Computed values

Calculations on U₂Cr₂C₃ (C2/m, #12) with DFT-r2SCAN yield a theoretical density of 12.10 g/cc, a formation energy with respect to competing phases of -57 meV/atom, an E_coh of 6.07 eV atom⁻¹ and a density of states at the Fermi energy of 0.70 per eV per atom. With r²SCAN+rVV10, we obtain for MgHgTe2 (R3m) a theoretical density of 5.85 g/cc, a formation energy with respect to competing phases of 11 meV/atom and an E_coh of 2.46 eV atom⁻¹. With DFT-PBEsol, we obtain for Ba5Tl3 (P63/mcm) a theoretical density of 6.42 g/cc, a formation energy with respect to competing phases of 57 meV/atom and a density of states at the Fermi energy of 1.05 per eV per atom. With r²SCAN+rVV10, we obtain for amorphous Si74Al26 oxide (remark: a learned potential made the glass; the cells have voids) a mass per unit volume of 2.33 g/cc. Calculations on InZr3Te6 (P-31m) with r²SCAN+rVV10 yield a theoretical density of 5.64 g/cc, an E_coh of 4.47 eV atom⁻¹ and a density of states at the Fermi energy of 0.362 per eV per atom. With DFT-r2SCAN, we obtain for V4GaSi (P4/mmm) a theoretical density of 6.280 g/cc, an average nearest-neighbor distance of 2.569 Å, a unit-cell parameter a of 3.128 Å, a cell length c of 8.153 Å and an avg. NN distance at the Si site (10 neighbors) of 2.591 Å. With DFT-r2SCAN, we obtain for HfZr₂Ru₄Ge₄ (Immm, #71) a theoretical density of 9.693 g/cc, an average nearest-neighbor distance of 2.547 Å, a unit-cell parameter a of 3.920 Å, a lattice parameter b of 6.959 Å, a cell length c of 13.26 Å and an avg. NN distance at the Ru site (10 neighbors) of 2.735 Å. Calculations on NaEuAg2Cu2Ge4 (C222) with DFT-PBEsol yield a theoretical density of 7.237 g/cc, an average nearest-neighbor distance of 2.631 Å, a unit-cell parameter a of 5.983 Å, a lattice parameter b of 10.50 Å, a cell length c of 5.907 Å and an avg. NN distance at the Na site (16 neighbors) of 3.292 Å. With r²SCAN+rVV10, we obtain for melt-quenched amorphous Hf₀.₅Zr₀.₂₇Al₀.₁₃Nb₀.₁O₁.₉₈₅ (remark: a learned potential made the glass) a density (d) of 7.177 g/cc, a tensile modulus of 135.945 GPa, an average cation CN of 6.148, an avg. bond length of 2.069 Å and an E_form of -3.552 eV atom⁻¹. Calculations on amorphous Si95Y5 oxynitride with 24% N with a learned potential yield a mass per unit volume of 2.614 g/cc, a number density of atoms of 74.382 atoms/nm³ and an average cation coordination of 4.094. With r²SCAN+rVV10, we obtain for BaSb2S4 (Cc) a theoretical density of 4.38 g/cc. Calculations on Sc₆IrTe₂ (P-62m, #189) with DFT-r2SCAN yield a theoretical density of 5.98 g/cc.